DFT results

[HSE06] Pu2Hf2O5S2 (I4/mmm, tetragonal): calculated energy band gap = 1.00 eV
[HSE06] Rb2Zn5Sb4 (Cmcm, orthorhombic): calculated Eg (direct) = 0.71 eV, calculated electronic band gap Eg with SOC included = 0.00 eV
[r2SCAN] MgTi5 (Cm): mean Bader charge on magnesium atoms = 1.39 e, mean Bader charge on titanium atoms = -0.28 e
[AM05] LaAuGa2 (R-3m): E_form = -0.67 eV/atom
[r2SCAN] BaFe2Al9 (P6/mmm, hexagonal): maximum local magnetic moment = 1.19 μ_B, saturation magnetic polarisation Js = 0.00 T, abs(P(EF)) = 0.00 %, ferromagnetic stabilization energy relative to the lowest competing magnetic order = -29 meV per magnetic atom
[r2SCAN+rVV10] PaNCl (Pmmn, orthorhombic): b-axis hole mass mh,b = 1.8 m_0, mh* (∥ a) = 15 m_0, mh* along c = 48 m_0
[PET-OMat-S+D3(BJ) (machine-learned potential)] GaAl4Sb5 (Cm, monoclinic): frequency of the lowest Γ-point optical mode (negative values denote imaginary frequencies) = 51.58 1/cm
[r2SCAN] LaAu4ZnAl2 (R-3m) (remark: metallic, and in good metals electrons carry most of the heat): bulk-to-shear modulus ratio = 3.03, speed of sound (longitudinal) = 3.69 km s⁻¹, transverse speed of sound = 1.77 km s⁻¹, mean sound speed = 1.99 km s⁻¹, characteristic Debye temperature Θ = 221 K, minimum lattice contribution to the thermal conductivity = 0.56 W m-1 K-1
[r2SCAN] NiIr3 (P4/mmm, tetragonal): optical dielectric constant (real part, 633 nm) = -24, imaginary part of the relative permittivity at 633 nm = 35
[r2SCAN] HfZr3N2 (Amm2, orthorhombic): E_form = -1.37 eV/atom
[r2SCAN+U] ErCoO3 (Pnma, orthorhombic): average QTAIM atomic volume of Er = 11.7 Å³, average QTAIM atomic volume of Co = 7.1 Å³, average QTAIM atomic volume of O = 10.5 Å³
[r2SCAN+SOC] vacancy-ordered double perovskite Rb2PdBr6 (remark: The undoped crystal's own electrons and holes change the coefficient by 10 μV/K or more up to 10¹⁹ per cm³ at 600 K and up to 10²⁰ at 900 K, and the second set's often at heavier doping and lower temperature too. Those values, of which some even have their sign reversed, hang on the gap, and on giving electrons and holes the same relaxation time. r2SCAN usually makes a gap too narrow. HSE06 gives these bands a gap of 1.22 eV): intrinsic carrier concentration ni at room temperature = 1.9e+15 per cm³, intrinsic carrier concentration ni at T = 600 K = 1e+18 per cm³, intrinsic carrier concentration ni at T = 900 K = 1.1e+19 per cm³
[r2SCAN] Cu9Ga2Ge (P4/mmm, tetragonal): compression modulus = 147 GPa
[r2SCAN with HSE06 band edges] Ca2P2S6 (P21/c, monoclinic), As_S defect, 4e site, x = 0.27, y = 0.69, z = 0.95, in the growth limit that most favours the defect: defect formation energy at the valence band maximum (q = +3) = -0.73 eV, defect formation energy at the valence band maximum (q = +2) = -0.30 eV, defect formation energy at the valence band maximum (q = +1) = 0.28 eV, defect formation energy at the valence band maximum (q = 0) = 1.75 eV, defect formation energy at the valence band maximum (q = -1) = 3.57 eV
[r2SCAN] AgMg2AlTe4 (I-4, tetragonal), temperature: 300, grain: 20: LTC in the direction of easiest heat flow at room temperature from the phonon Boltzmann equation at the r2SCAN level = 3.10 W m-1 K-1, κL (avg., isotopically pure, 300 K, r2SCAN-BTE) = 2.98 W m-1 K-1, 4ph scattering rate Γ_4ph normalised by the total rate for heat-carrying modes at room temperature (BTE with r2SCAN force constants) = 23.4 %, mean free path above which phonons carry half of the heat at room temperature (Boltzmann transport, r²SCAN) = 110.4 nm, r2SCAN phonon thermal conductivity in the a direction at room temperature from Boltzmann transport theory = 3.10 W m-1 K-1, lattice thermal conductivity along the b axis at room temperature (BTE, r2SCAN) = 3.10 W m-1 K-1
[r2SCAN with HSE06 band edges] beta-HfMo2O8, O_i defect, at the chemical potential limit most favorable to the defect: defect formation energy at the valence band maximum (q = 0) = 2.37 eV, defect formation energy at the valence band maximum (q = -1) = 6.35 eV, defect formation energy at the valence band maximum (q = -2) = 8.84 eV
[r2SCAN+rVV10] KPbScBr6 (P-31c, trigonal): density of states effective mass for electrons = 30 m_0, effective conduction band density of states (300 K) = 4.2e+21 per cm³, E_CB2 − E_CB1 = 0.00 eV, mh* = 4.7 m_0, hole DOS effective mass = 9.9 m_0, Nv at room temperature = 7.8e+20 per cm³
[r2SCAN] Sr2RuGaN (P4/mmm, tetragonal), 99Ru Mössbauer parameters: Ru isomer shift δ (vs. Ru metal) = -0.09 mm/s, Ru Mössbauer quadrupole coupling constant e²qQ = -1.41 mm/s, EFG Vzz (Ru) = -18.2 ×10²¹ V/m², asymmetry parameter η of the Ru EFG tensor = 0.00
[r2SCAN+rVV10] 66.7ZrO2–26Bi2O3–7.3Nb2O5 glass (mol%) (remark: a learned potential made the glass): minimum thermal conductivity at room temperature (Cahill-Pohl model) = 0.76 W m-1 K-1, Cahill-Pohl lower limit to the thermal conductivity at high T = 0.81 W m-1 K-1, longitudinal sound speed cL = 4.21 km s⁻¹, shear wave velocity = 2.22 km s⁻¹
[r2SCAN+rVV10] (H3O)2MgZr2(SO4)6·2H2O (P1): E_form = -1.69 eV/atom
[HSE06+SOC] GaAs/In0.125Al0.625Ga0.25As0.375P0.625, pseudomorphic on AlAs0.6875P0.3125(001): CBM of In0.125Al0.625Ga0.25As0.375P0.625 relative to GaAs = 0.008 eV, VBM of GaAs relative to In0.125Al0.625Ga0.25As0.375P0.625 = 0.661 eV, calculated band gap Eg of GaAs = 1.357 eV, calculated band gap Eg of In0.125Al0.625Ga0.25As0.375P0.625 = 2.026 eV
[r2SCAN+U] CrV(PO4)2F2 (P-1, triclinic), at a temperature of 600 K: frequency at 50% cumulative lattice thermal conductivity for 100 nm grains = 98 1/cm, frequency at 90% cumulative lattice thermal conductivity for 100 nm grains = 384 1/cm
[r2SCAN shifted to the HSE06 gap] Gd2Mo3O12 (Pba2, orthorhombic): n∞ = 1.92, ε_inf = 3.70, n at 589 nm = 1.97, static electronic birefringence = 0.034, Δn at 589 nm = 0.038, Abbe value = 29 [measured: refractive index 1.848 (orthorhombic, class mm2, single crystal, at 633 nm, in the basal plane, 300 K)]
[r2SCAN] CrFe3B2 (Fmm2, orthorhombic): d ln μ/d ln V of the magnetic moment μ = 1.41, hydrostatic bulk modulus = 229 GPa